Calculated properties

When interstitial H in KMg2BiTe (Pnnm) is calculated with r²SCAN, against HSE06's band edges (remark: relaxed again to a volume 8% larger than its try's), the donor depth below Ec is 0.92 eV, the ionization energy of the deepest defect level, measured from the nearer band edge is 0.70 eV, the defect acceptor level above the valence band edge is 0.70 eV and the formation energy of H_i⁺ at the VBM is 0.93 eV.

We ran PET-OMAD-S (machine-learned potential) on Zr3GeP (Cmcm) (remark: without LO-TO splitting) and found that its ω_max(Γ) is 473 1/cm.

We ran DFT (PBEsol) on RbBaSrO6Br (R3m) and found that its atomic volume is 16.9 Å3/atom.

We ran PET-MAD-S 1.6 (machine-learned potential) on trigonal VW2Si3C6 (P3m1) and found that its C44 is 80.00 GPa, its Γ-point frequency of the computational cell's topmost phonon branch is 831.4 1/cm, its VRH Poisson's ratio is 0.296, its speed of sound (longitudinal, polycrystalline) is 7.199 km/s, its transverse acoustic velocity vT in polycrystalline form is 3.877 km/s and its θD from the mean sound velocity is 575.3 K.

We ran r²SCAN with HSE06 band edges on a chromium substitutional on copper in tetragonal copper selenophosphate (I-42m) (Wyckoff position 4d (0, 0.5, 0.25)) and found that its zero-phonon energy for hole capture at a centre of charge 0 is 0.65 eV, its relaxation energy for hole capture in charge state 0 is 0.05 eV, its vertical emission energy for radiative hole capture by the 0 state is 0.60 eV and its 300 K emission peak width (FWHM) for capture of a VBM hole by the 0 charge state is 0.11 eV.

When monoclinic Sr4FeMoO8 (C2/m) is calculated with r²SCAN+U, the energy above the convex hull is 0.0 meV atom⁻¹ and the density is 5.37 g/cm³.

We ran r²SCAN+rVV10 on orthorhombic K3InCl4 (Cmmm) and found that its VBM-referenced center of mass of the occupied Cl 3p partial DOS is -2.27 eV.

We ran r2SCAN meta-GGA on a neutral vacancy on the nitrogen sublattice in triclinic MgZr6N (P-1) (under nitrogen-rich conditions) and found that its defect formation energy is 4.16 eV.